the study of adsorption in BEEF-vdW (on RPBE's structures) predicts that the (10-10) surface of Sc6ZnTe2 (P-62m) (slab: large) has a spread of the adsorption energy of H over BEEF-vdW's ensemble of 0.18 eV, a spread of the adsorption energy of S over BEEF-vdW's ensemble of 0.22 eV and a spread of the adsorption energy of H less that of S over BEEF-vdW's ensemble of 0.15 eV.